Calculated properties

PET-OMat-S (machine-learned potential) run on Sc2SbTe (R-3m) finished: unit cell volume (hexagonal axes) = 307.8 Å³, number of formula units Z = 3, volume per atom = 25.65 Å³
DFT (LDA) run on CuAu-type In0.5Ga0.5P finished: volume of the conventional unit cell (4 atoms) = 88.95 Å³, volume per atom = 22.24 Å³